crystal & symmetry & functional & result \\
\hline
Ba$_2$SiTe$_2$S$_2$ & P2$_1$/m & r2SCAN+rVV10 and r2SCAN & frequency of the strongest IR mode 381 cm^-1; highest infrared intensity among the vibrational modes 457 km/mol; total IR intensity 1880 km/mol; highest longitudinal-optic (LO) polar mode frequency 527 cm^-1 \\
Cr$_3$Si & Pm-3n & HSEsol & spin moment at the Cr site 3.15 μB \\